{"formula": "tetragonal Au2 Ba1 O4", "sg": "I4_1/a", "xc": "r2SCANh", "calculated smallest direct band-gap energy Eg,dir [eV]": 2.80, "calculated energy gap including spin-orbit interaction [eV]": 2.67, "volumetric mass density [g/cm^3]": 9.26, "E_compound − E_competing phases [meV/atom]": -226}
{"formula": "orthorhombic In4 S1 Te2", "sg": "Pnnm", "xc": "HSE06 hybrid DFT", "calculated smallest direct band-gap energy Eg,dir [eV]": 0.17}
{"formula": "chalcopyrite lithium indium telluride", "measured": "band gap = 1.46 eV (chalcopyrite), density = 4.87 g/cm³ (tetragonal)", "xc": "HSE06 hybrid DFT", "calculated smallest direct band-gap energy Eg,dir [eV]": 2.29, "volumetric mass density [g/cm^3]": 4.72, "E_compound − E_competing phases [meV/atom]": -44}
{"formula": "rhombohedral Bi2 Co1 Fe1 O6", "sg": "R3", "xc": "HSE06 hybrid DFT", "calculated smallest direct band-gap energy Eg,dir [eV]": 3.04, "volumetric mass density [g/cm^3]": 8.92, "E_compound − E_competing phases [meV/atom]": 86}